Computed values

formula  symmetry  functional  calculated E<sub>gap</sub> [eV]
HfTlNaF<sub>6</sub>  P-31c  HSE06 hybrid DFT  6.70